{"formula": "CaSnO3", "sg": "R3c", "xc": "r²SCAN", "net magnetic moment [μB per formula unit]": 0.00}
{"formula": "orthorhombic Ta₆Cr₃Fe₃C₂", "sg": "Imm2, no. 44", "xc": "PBE", "net magnetic moment [μB per formula unit]": 3.46}
{"formula": "TiTa2Fe3", "sg": "P4/mmm", "xc": "LDA", "net magnetic moment [μB per formula unit]": 1.49}
{"formula": "orthorhombic CoFe", "sg": "Cmm2, no. 35", "xc": "WC", "remark": "another spin order may be lower", "net magnetic moment [μB per formula unit]": 4.28}
{"formula": "CsK2MnF5", "sg": "P4/mbm", "xc": "PBE+U", "remark": "another spin order may be lower", "net magnetic moment [μB per formula unit]": 5.00}
{"formula": "Ga2V2O7", "sg": "C2/c", "xc": "r2SCAN+U", "net magnetic moment [μB per formula unit]": 2.00}
{"formula": "monoclinic MnTi₂S₄", "sg": "C2/m, no. 12", "xc": "r²SCAN", "net magnetic moment [μB per formula unit]": 3.03}
{"formula": "monoclinic LaIr₃B", "sg": "Cm, no. 8", "xc": "r²SCAN", "net magnetic moment [μB per formula unit]": 0.00}